Calculated properties

In1 Rh1 Zr4 (space group P4/mmm, No. 123)
functional: vdW-DF2
atomic volume: 22.7 Å3/atom

Cr2Ir (space group Cmcm), +1.5% biaxial strain in the (001) plane
functional: DFT-PBEsol
calculated band gap: 0.00 eV